DFT results

V7Mo2 (C2/m), at 6 GPa by r2SCAN -> maximum first-shell V–neighbour separation r_max 3.022 Å, ΔV/V0 -2.668 %